First-principles data

WCrNi14 in P4/mmm by DFT-r2SCAN → net magnetic moment 0.17 μB/atom
LaBiTiAlO6 in R3 by WC → net magnetic moment 0.09 μB/atom